Q: What does PBEsol give for cubic PdIn (Pm-3m) (ε_[111] = +0.75%, uniaxial)?
A: The volume per atom is 17.2 Å³ per atom.